First-principles data

Within r2SCAN with HSE06 band edges, a strontium atom occupying a silver lattice site in tetragonal silver magnesium gallium sulfide AgMg2GaS4 (I-42m, tetragonal) (in the growth that favours it most) is found to have a formation energy (E_F = E_g/2) of 1.55 eV.
Within r2SCAN, Rb2NaNbO4 (I-42m) is found to have a lowest zone-center optical phonon frequency (negative if imaginary) of 64.00 cm-1, a mean electronic dielectric constant ε_∞ of 2.578, an orientationally averaged refractive index in the long-wavelength limit of 1.606 and an extraordinary minus ordinary refractive index of 0.056.
rhombohedral BaCaS2O8 (R-3, rhombohedral) was studied in HSE06, where its theoretical energy gap equals 8.1 eV.
monoclinic bismuth sulfide BiS2 (C2/m, monoclinic) (at 300 K) was studied in r2SCAN+rVV10, where its frequency below which phonons contribute 50% of κ_L in 100 nm grains equals 39 cm-1 and its frequency below which phonons contribute 90% of κ_L in 100 nm grains equals 176 cm-1.
rhombohedral Cs-Na-Tl-Bi compound CsNaTlBi (R3m, rhombohedral) was studied in HSE06, where its theoretical smallest direct gap equals 1.150 eV.
orthorhombic Ag2Ti2VO6(PO4) (Pna2_1, orthorhombic) was studied in r2SCAN+rVV10, where its shear modulus equals 39 GPa and its elastic modulus (E) equals 94 GPa.
Within r2SCAN, rock salt MgSe is found to have a fixed-lattice dE_CBM/dT at 300 K of -0.03 meV/K, a CBM ZPR (fixed lattice) of -37 meV and a CBM renormalization at 300 K without thermal expansion of -35 meV.
A neutral vacancy on the aluminum sublattice in cubic strontium hafnium aluminum oxide Sr2HfAlO6 (Fm-3m, cubic) (40-atom cell) was studied in PBEsol, where its density of states within about 0.4 eV of the Fermi energy equals 0.640 states/eV per atom.
Tl2MnAuBr6 (P1) was studied in r2SCAN+U+rVV10, where its N_v at 300 K equals 6.4e+19 cm⁻³, its valence-band separation E_v1 − E_v2 within the VBM spin channel equals 0.15 eV and its energy offset to the valence-band maximum of the other spin channel equals 0.06 eV.
The germanium–tin complex (Ge_{Ga}–Sn_{Ga}) in beta-Ga2O3 (C2/m, monoclinic) was studied in r2SCAN, where its pair binding energy (energy released on pairing) for Ge_{Ga}^+ + Sn_{Ga}^+ ⇌ (Ge_{Ga}–Sn_{Ga})^2+ equals -0.37 eV.
Within r2SCAN, monoclinic strontium palladium silicide Sr2Pd3Si2 (C2/m, monoclinic) is found to have an absorption cross section per particle volume (C_abs/V) for a small sphere immersed in water, 400 to 700 nm of 21 μm²/μm³ and an absorption cross section per particle volume (C_abs/V) for a small sphere immersed in water, 700 to 1350 nm of 5.2 μm²/μm³.
an Al(110) [Fm-3m]/K2O(111) [Fm-3m] junction was studied in r2SCAN+rVV10, where its smallest cross-interface atomic separation equals 3.54 Å and its interface dipole potential equals 2.04 eV.
tetragonal In-Ga-Sn compound InGaSn (I4mm, tetragonal) was studied in r2SCAN, where its density of states at the Fermi level equals 0.41 per eV per atom.
cubic rubidium bismuth selenide Rb3BiSe4 (I-43m, cubic) was studied in PET-OMAD-S (machine-learned potential), where its single-crystal elastic constant C11 equals 31.30 GPa, its single-crystal elastic constant C12 equals 6.59 GPa and its single-crystal elastic constant C44 equals 0.16 GPa.
Within r2SCAN+D3(BJ), rhombohedral Sr3Bi2S4Te2 (R-3m, rhombohedral) is found to have a single-crystal elastic constant C13 of 22.28 GPa, a single-crystal elastic constant C33 of 47.19 GPa, a single-crystal elastic constant C44 of 22.46 GPa and a polycrystalline Poisson's ratio ν (Hill average) of 0.242.
Within r2SCAN+rVV10, the monoclinic Ca6Se5S(0 1 0) surface (C2/m, monoclinic) (outermost layer Ca2Se2, subsurface Ca2SeS, from the bulk band edges) is found to have a surface IP of 5.2 eV.